Simulation summary

[DFT-r2SCAN] CaAl12O19 (P63/mmc): E above hull = 3 meV/atom, cohesive energy E_c = 6.41 eV/atom, volumetric mass density = 3.79 g/cc [experiment: density = 3.79 g/cm³ (theoretical (fully dense) density)]